MgAuO2 (space group Cmmm) | r2SCAN meta-GGA | rms displacement of O along the a axis at 298 K: 0.084 Å | √⟨u_b²⟩ of O at 298 K: 0.069 Å | root mean square atomic displacement (O, ∥ c, 298 K): 0.078 Å
MgRh5In4 (space group P4/mmm) | r2SCAN meta-GGA | heat of formation: -0.55 eV atom⁻¹
Fr₂NaAlSb₂ (space group Ibam) | r2SCAN+rVV10 | convex hull distance ΔE_hull: 0.0 meV atom⁻¹ | calculated density: 5.46 g cm⁻³ | energy of formation including the spin-orbit interaction: -0.609 eV atom⁻¹
Na₂Bi(CO₃)(PO₄) (space group P2₁/m) | r2SCAN meta-GGA | Bi 6s electron count per atom (filled states): 1.8 | centre of gravity of the occupied Bi 6s states with respect to the top of the valence band: -8.24 eV | Bi 6p electron count per atom (filled states): 1.3 | centre of gravity of the occupied Bi 6p states with respect to the top of the valence band: -4.03 eV | C 2p electron count per atom (filled states): 1.4 | centre of gravity of the occupied C 2p states with respect to the top of the valence band: -5.83 eV